DFT results

Within r2SCAN, NaAgV2O4F4 (P2/c, #13) is found to have a F 2p orbital occupancy per atom of 5.6 and a band center ε_2p − E_VBM of occupied F states of -3.87 eV.
Within r2SCAN, the Sc4S (10-11) surface (R-3m, #166) (Sc-terminated, with Sc and S beneath) is found to have a change in distance of the outermost Sc atoms from the slab midplane on relaxation of -0.26 angstrom.
Within r2SCAN, HoFeCoGe2 (I-4m2, #119) (remark: 4f moments left out) is found to have a largest atom-resolved magnetic moment of 2.82 Bohr magnetons, a saturation magnetization of 0.62 T, an absolute value of the spin polarization at EF of 28 % and an energy of the lowest non-ferromagnetic order relative to the ferromagnetic state of 16 meV per magnetic atom.
NiZn7 (Fm-3m) was studied in r2SCAN, where its calculated bandgap energy equals 0.00 eV.
CePdSn (P-62m) was studied in r2SCAN, where its formation energy per atom equals -0.93 eV per atom.
Within r2SCAN, Zr2Ni6Si (C2/m) is found to have a V/N of 12.7 Å3/atom.
Within r2SCAN, RhZn (C2/m, #12) is found to have a bare plasma frequency ωpl of 5.20 eV, a vF,rms of 6.00 ×10⁵ m/s, a resistivity–mean free path product (ρλ) of 11.9 ×10⁻¹⁶ Ω m², a lowest Drude plasma frequency of 3.68 eV, a largest intraband plasma frequency of 5.89 eV and a ρλ product along the best axis of 9.10 ×10⁻¹⁶ Ω m².
Within r²SCAN+rVV10, C14H10N4O6Zn (P-1, #2) is found to have a modulus of elasticity in shear of 7.5 GPa, a Young's modulus (Y) of 19.5 GPa, a Poisson ratio (ν) of 0.29, a calculated density of 1.85 g/cm3, a B of 12.9 GPa and a universal anisotropy factor AU of 3.8.